{"formula": "trigonal Y9In3C2", "sg": "P-3m1", "xc": "r2SCAN meta-GGA", "incompressibility [GPa]": 66}
{"formula": "Sr2CaPd4Sn3", "sg": "P-4m2", "xc": "r2SCAN meta-GGA", "volume-normalized absorption cross section of a small nanosphere in water (400–700 nm) [μm²/μm³]": 28, "volume-normalized absorption cross section of a small nanosphere in water (700–1350 nm) [μm²/μm³]": 7.9}
{"formula": "monoclinic MnTi2O5", "sg": "C2/c", "xc": "r2SCAN+U", "electron DOS effective mass [m_e]": 2.5, "effective density of states in the conduction band at 300 K [cm^-3]": 9.9e+19, "energy difference from the first conduction band to the next with the same spin [eV]": 0.11, "hole effective mass [m_e]": 3.2, "effective hole mass for density of states calculations [m_e]": 7.2, "valence band effective density of states Nv at 300 K [cm^-3]": 4.9e+20}
{"formula": "(1 0 0)-oriented PbFCl-type NdSF surface", "case": "terminated by a half-occupied layer of NdSF over NdSF", "xc": "r2SCAN meta-GGA", "F surface-atom displacement along the outward normal, referenced to the slab center [angstrom]": 1.12, "Nd surface-atom displacement along the outward normal, referenced to the slab center [angstrom]": 0.06, "S surface-atom displacement along the outward normal, referenced to the slab center [angstrom]": 0.00}
{"formula": "orthorhombic MgNi5B2", "sg": "Immm", "xc": "r2SCAN meta-GGA", "unscreened free-electron (Drude) plasma energy [eV]": 4.39, "minimum principal-axis bare plasma energy ħω_p,min [eV]": 3.53, "energy of the lowest plasmon mode [eV]": 16.88, "plasmonic FOM (−Re ε/Im ε) at 633 nm": 0.52, "total solar absorptance of an opaque surface [%]": 37, "visible transmittance T_vis at a film thickness of 10 nm [%]": 27}
{"formula": "Bi6ScNb3O18", "sg": "P1", "xc": "r2SCAN meta-GGA", "elastic stiffness C11 [GPa]": 164, "elastic stiffness C12 [GPa]": 19.8, "elastic stiffness C13 [GPa]": 52.9, "elastic stiffness C22 [GPa]": 139, "elastic stiffness C23 [GPa]": 35.9, "elastic stiffness C33 [GPa]": 105}
{"formula": "alpha-PbO2", "xc": "r2SCAN meta-GGA", "total magnetic moment per atom [Bohr magnetons per atom]": 0.00}
{"formula": "LaCoSi2", "sg": "Cmcm", "xc": "GGA-PBEsol", "volume [A^3/atom]": 17.4}
{"formula": "monoclinic UPu5P6", "sg": "C2/m", "xc": "r2SCAN meta-GGA", "number of 3p electrons per phosphorus atom in filled states": 3.5, "EF-referenced center of mass of the occupied P 3p partial DOS [eV]": -2.43}
{"formula": "monoclinic Ag2(NH3)(N5)2", "sg": "P21/c", "xc": "r2SCAN meta-GGA", "elastic stiffness C44 [GPa]": 6.9, "elastic stiffness C55 [GPa]": 6.6, "elastic stiffness C66 [GPa]": 17.1, "elastic stiffness C15 [GPa]": 2.0, "elastic stiffness C25 [GPa]": 2.0, "elastic stiffness C35 [GPa]": -1.2}
{"formula": "tetragonal Cu2GaAsSe4", "sg": "I-42m", "xc": "HSE06 hybrid DFT", "computed smallest direct band-gap energy Eg,dir [eV]": 1.09, "computed band gap in the presence of spin-orbit coupling [eV]": 0.48}
{"formula": "RbGeSbBr6", "sg": "P312", "case": "+2% uniaxial strain along [0001]", "xc": "r2SCAN+D3(BJ)-ATM", "mean electronic dielectric constant ε∞": 3.759, "n∞ (orientational average)": 1.939, "optical birefringence (extraordinary minus ordinary)": -0.308}
{"formula": "orthorhombic YbAgSe2", "sg": "P212121", "xc": "r2SCAN+rVV10", "total magnetic moment per atom [Bohr magnetons per atom]": 0.00}
{"formula": "orthorhombic Cu2HfGe", "sg": "Cmcm", "xc": "r2SCAN meta-GGA", "density of states at the Fermi level [per eV per atom]": 0.31}
{"formula": "RbSeH·H2O", "sg": "Cmc21", "xc": "r2SCAN+rVV10", "E_hull [meV/atom]": 25, "cohesive energy (E_coh) [eV atom⁻¹]": 3.16, "density [g/cm3]": 2.94}
{"formula": "monoclinic K6AuBr5", "sg": "C2/m", "xc": "r2SCAN+rVV10", "electron effective mass at 20° from the normal to the ab plane [m_e]": 1.2, "me* at 20° from a [m_e]": 1.6, "electron mass parallel to the b-axis [m_e]": 1.8}
{"formula": "monoclinic Sr2NbN3", "sg": "C2/c", "xc": "r2SCAN meta-GGA", "isochoric specific heat capacity (298 K) [J g⁻¹ K⁻¹]": 0.391}
{"formula": "monoclinic Ba7In2Se6F8", "sg": "C2/m", "xc": "r2SCAN meta-GGA", "K/μ": 2.12, "vl [km/s]": 3.56, "sound velocity vT (shear mode) [km/s]": 1.92, "average sound speed v_avg [km/s]": 2.14, "θD [K]": 220, "theoretical minimum κL [W/mK]": 0.49}
{"formula": "tetragonal Sc2MgPt3", "sg": "P4/mmm", "xc": "r2SCAN meta-GGA", "computed band gap [eV]": 0.00}
{"formula": "tetragonal CrRu3Ga2", "sg": "P4/mmm", "xc": "r2SCAN meta-GGA", "volume magnetization μ0M [T]": 0.21, "electron spin polarisation at εF [%]": 39}
{"formula": "hexagonal La3AgAl3Ge2", "sg": "P-62m", "xc": "r2SCAN meta-GGA", "volume [A^3/atom]": 23.4}
{"formula": "SiO2", "sg": "Ibam", "case": "at 6 GPa", "xc": "HSE06+BSE", "exciton binding energy (lowest direct state) [eV]": 0.809, "lowest bright exciton energy [eV]": 6.716, "refractive index at λ = 589 nm from the Bethe–Salpeter equation": 1.660, "experimental value": "SiO2 (amorphous, fused quartz) at ambient pressure: refractive index = 1.46 (visible); SiO2 (α-quartz, P3121) at ambient pressure: exciton binding energy = 0.6 eV (single crystal, approximate, absorption edge minus first exciton peak)"}
{"formula": "orthorhombic Mg2WO5", "sg": "Cmcm", "case": "electrons", "xc": "HSE06+SOC", "Seebeck coefficient S at T = 600 K and doping concentration 1e+18 cm⁻³ [μV/K]": -642, "Seebeck coefficient S at T = 600 K and doping concentration 1e+19 cm⁻³ [μV/K]": -445, "Seebeck coefficient S at T = 600 K and doping concentration 1e+20 cm⁻³ [μV/K]": -252, "Seebeck coefficient S at T = 600 K and doping concentration 1e+21 cm⁻³ [μV/K]": -95}
{"formula": "monoclinic Na2ErYTe4", "sg": "P2/m", "xc": "HSE06 hybrid DFT", "remark": "4f levels left out", "computed band gap [eV]": 1.82}